First-principles data

[r2SCAN+rVV10] BaICl in Pnma: formation energy from the elements = -2.6 eV/atom
[r2SCAN+rVV10] BaLaPt2Sb2 in No. 164: formation energy from the elements = -1.2 eV/atom
[DFT-r2SCAN] RbO3 in P21: formation energy from the elements = -0.7 eV/atom
[DFT-PBEsol] indium vanadate-V: formation energy from the elements = -2.1 eV/atom
[DFT (LDA)] alpha-bismuth(III) telluride: formation energy from the elements = -0.2 eV/atom [expt.: formation enthalpy = -79 kJ/mol (trigonal)]
[MS0] AgAuZnGeSe4 in I-4: formation energy from the elements = -0.2 eV/atom
[r2SCAN+rVV10] C14H12N2O6Zn in C2/c: formation energy from the elements = -0.4 eV/atom
[DFT-r2SCAN] La2Ni4AuSn3 in No. 115: formation energy from the elements = -0.5 eV/atom
[DFT-r2SCAN] ordered Mg0.125Hg0.5Cd0.375 in No. 139: formation energy from the elements = 0.0 eV/atom
[DFT (LDA)] ordered PtSi0.75Ge0.25 in No. 160: formation energy from the elements = -0.5 eV/atom
[DFT-r2SCAN] AuIn7 in Fm-3m: formation energy from the elements = 0.0 eV/atom
[DFT-r2SCAN] NdZnIn in No. 194: formation energy from the elements = -0.6 eV/atom
[DFT-PBEsol] Ir3RuO8 in No. 148: formation energy from the elements = -0.9 eV/atom
[optB86b-vdW] Co2ZnAl3 in No. 123 (remark: doubtful: it includes the strain energy of another functional's geometry): formation energy from the elements = -0.4 eV/atom
[r2SCAN+U] Fe2VO3(PO4) in Cm: formation energy from the elements = -2.2 eV/atom
[DFT-r2SCAN] Sc4Mg5Ag2 in No. 10: formation energy from the elements = -0.1 eV/atom